Computed values

- NaIn2AlF6 (Fm-3m): r²SCAN volume of the unit cell (40 atoms) 571.6 Å³
- InSe (#194): PBE volume of the unit cell (4 atoms) 105.7 Å³
- tetradymite-type Sb2SeTe2: optB88-vdW volume of the unit cell (hexagonal axes, 15 atoms) 477.9 Å³
- FeNb (#221): r²SCAN volume of the unit cell (Z = 1) 29.22 Å³
- CrLa2O6 (#121): PBEsol volume of the unit cell (18 atoms) 278.1 Å³
- RuFe (#194): PBE volume of the unit cell 51.04 Å³, number of formula units Z 2, volume per atom 12.76 Å³
- Li2CaZrF8 (P-1): HSE06 volume of the unit cell (Z = 1) 158.5 Å³
- Ruddlesden-Popper Sr3Fe2O6 (I4/mmm): PBEsol (remark: not the ground state) volume of the unit cell 290.4 Å³, number of atoms in the cell 22
- TlCsO2 (#166): r2SCANh volume of the unit cell (hexagonal axes) 217.0 Å³, number of formula units Z 3
- FeNaO2 (#146): r2SCAN+U volume of the unit cell (hexagonal axes, Z = 9) 574.9 Å³, volume per atom 15.97 Å³
- SiC (#156): Tersoff (force field) volume of the unit cell 63.28 Å³, number of formula units Z 3
- HgZnS2 (#156): PBEsol+U+D4 volume of the unit cell 174.4 Å³, number of formula units Z 2